First-principles data

DFT-PBE gives WSnO5 in Pmn2_1, #31 a volume of the unit cell (14 atoms) of 203.0 Å³.
optB88-vdW gives AlKCs2Cl6 in Fm-3m, #225 a unit cell volume of 1186 Å³ and a number of atoms in the cell of 40.
DFT-r2SCAN predicts that PbPtRhSb in P3m1, #156 has a conventional cell volume (4 atoms) of 82.32 Å³.
DFT-PBEsol predicts that Fe2Ba2CuN3 in C2/c, #15 has a unit cell volume of 515.7 Å³, a number of formula units Z of 4 and a volume per atom of 16.11 Å³.